r²SCAN gives tetragonal GaMnPt6 (P4/mmm) a number of 4p electrons per gallium atom in filled states of 2.2 and a Ga 4p-band center vs. EF (occupied states) of -5.01 eV.
r²SCAN gives monoclinic O4TaY (P2_1/c) a number of 4d electrons per yttrium atom in filled states of 1.1, a mean energy of the filled yttrium 4d states measured from the valence band edge of -2.43 eV, a number of 5d electrons per tantalum atom in filled states of 2.3, a mean energy of the filled tantalum 5d states measured from the valence band edge of -3.48 eV, a number of 2p electrons per oxygen atom in filled states of 4.9 and a mean energy of the filled oxygen 2p states measured from the valence band edge of -1.93 eV.
r²SCAN+rVV10 gives rhombohedral As3GeTe3Y8 (R-3m) a number of 4d electrons per yttrium atom in filled states of 2.0, a number of 4s electrons per germanium atom in filled states of 1.4, a Ge 4s-band center vs. EF (occupied states) of -8.35 eV, a number of 4p electrons per germanium atom in filled states of 3.3, a Ge 4p-band center vs. EF (occupied states) of -1.87 eV and a number of 4s electrons per arsenic atom in filled states of 1.5.
r²SCAN+rVV10 gives Cs2Ag2Ni(SCN)6·2H2O (P21/c) a number of 1s electrons per hydrogen atom in filled states of 0.4, a mean energy of the filled hydrogen 1s states measured from the valence band edge of -8.24 eV, a number of 3p electrons per sulfur atom in filled states of 4.3 and a mean energy of the filled sulfur 3p states measured from the valence band edge of -2.88 eV.